DFT results

Within DFT (LDA), the sodium lithium silicide NaLiSi2 [#15] is found to have a unit cell volume of 628.5 Å³ and a number of formula units Z of 8.
the Ti-Co-Cu compound Ti3Co2Cu2 [#139] was studied in EAM (force field), where its cell volume V equals 196.4 Å³ and its number of atoms in the cell equals 14.
the magnesium beryllium oxide MgBeO2 [#152] was studied in DFT (r2SCAN), where its unit cell volume (12 atoms) equals 104.0 Å³.
TaTiGe2 [P2/m] was studied in hybrid DFT (HSE06), where its unit cell volume (Z = 1) equals 65.10 Å³ and its volume per atom equals 16.27 Å³.
the barium lead hafnium oxide BaPbHf2O6 [#123] was studied in DFT (PBEsol), where its unit-cell volume (Z = 1) equals 141.7 Å³ and its volume per atom equals 14.17 Å³.
SiBr4 [#14] was studied in CHGNet 0.3.0+D3(BJ) (machine-learned potential), where its unit cell volume (20 atoms) equals 621.5 Å³ and its volume per atom equals 31.08 Å³.
RbNdMo2O8 [Pbcn] was studied in r²SCAN+rVV10, where its conventional cell volume (Z = 4) equals 789.1 Å³.
In2NP [#187] was studied in PBE+D3(BJ), where its volume of the unit cell equals 97.09 Å³ and its number of atoms in the cell equals 4.
IrSiS [#14] was studied in DFT (r2SCAN), where its volume of the unit cell (12 atoms) equals 188.8 Å³.
L12 Co3V was studied in vdW-DF3-opt2, where its volume of the conventional unit cell equals 42.05 Å³, its number of formula units Z equals 1 and its volume per atom equals 10.51 Å³.
the Co-Zn compound CoZn [#221] was studied in AM05, where its volume of the conventional unit cell (2 atoms) equals 22.55 Å³ and its volume per atom equals 11.28 Å³.
Within PET-MAD-S 1.6 (machine-learned potential), TlCdRhF6 [P312] is found to have a volume of the unit cell of 165.5 Å³, a number of atoms in the cell of 9 and a volume per atom of 18.39 Å³.
the thallium copper cobalt chloride TlCuCoCl5 [#1] was studied in r²SCAN+U+rVV10, where its unit-cell volume (Z = 2) equals 392.2 Å³.
TaNBr [#65] was studied in PET-OMat-S (machine-learned potential), where its unit-cell volume equals 209.9 Å³ and its number of atoms in the cell equals 12.
ThSi [Pnma] was studied in DFT (r2SCAN), where its cell volume V equals 195.1 Å³ and its number of atoms in the cell equals 8.
Within DFT (r2SCAN), the calcium bismuth sulfide CaBi6S4 [#164] is found to have a volume of the unit cell (Z = 1) of 334.2 Å³.
the niobium titanium oxide NbTi2O6 [#162] was studied in MACE-MPA-0 (machine-learned potential), where its unit cell volume (9 atoms) equals 99.80 Å³ and its volume per atom equals 11.09 Å³.
Within DFT (r2SCAN), the Nb-In-Sn compound Nb2InSn [#187] is found to have a cell volume V (Z = 3) of 283.6 Å³.
C2N2O6S2 [#15] was studied in r²SCAN+D3(BJ), where its unit-cell volume (48 atoms) equals 614.2 Å³.
Within DFT (r2SCAN), the magnesium palladium phosphide MgPdP [#189] is found to have a volume of the unit cell (Z = 3) of 140.2 Å³.
Within DFT (PBEsol), the Co-Ga-In compound Co3GaIn3 [#166] is found to have a volume of the unit cell (hexagonal axes) of 326.4 Å³ and a number of formula units Z of 3.
the calcium titanium oxide CaTiO3 [#160] was studied in PBEsol+U, where its cell volume (hexagonal axes) equals 174.0 Å³ and its number of atoms in the cell equals 15.
the Ni-Cu-Pb compound Ni2CuPb [#139] was studied in vdW-DF3-opt2, where its unit cell volume (Z = 2) equals 110.4 Å³.
Within DFT (PBEsol), rhombohedral CrBr3 is found to have a unit cell volume (hexagonal axes, Z = 6) of 649.7 Å³ and a volume per atom of 27.07 Å³.
the ruthenium cobalt silicide Ru2Co3Si10 [#166] was studied in DFT (r2SCAN), where its unit cell volume (hexagonal axes) equals 604.1 Å³, its number of formula units Z equals 3 and its volume per atom equals 13.42 Å³.
Within optB88-vdW, the Ba-Au-Tl-In compound Ba2Au6Tl3In3 [#6] is found to have a unit-cell volume (Z = 1) of 371.3 Å³ and a volume per atom of 26.52 Å³.
Within DFT (PBEsol), the zirconium arsenide ZrAs [#225] is found to have a unit cell volume of 158.2 Å³, a number of atoms in the cell of 8 and a volume per atom of 19.78 Å³.
the Pd-Pt-Sn compound PdPtSn4 [#123] was studied in DFT (LDA), where its unit cell volume (6 atoms) equals 130.8 Å³.
BaInSn6 [Amm2] was studied in DFT (r2SCAN), where its cell volume V (16 atoms) equals 486.9 Å³ and its volume per atom equals 30.43 Å³.
Ta4ZrC4 [I4/m] was studied in N12, where its unit cell volume (Z = 2) equals 219.4 Å³.
Within r²SCAN+rVV10, LaSbTe [#62] is found to have a unit cell volume (Z = 4) of 375.4 Å³ and a volume per atom of 31.28 Å³.
Within DFT (PBEsol), the technetium phosphide TcP3 [#62] is found to have a volume of the conventional unit cell of 241.4 Å³ and a number of atoms in the cell of 16.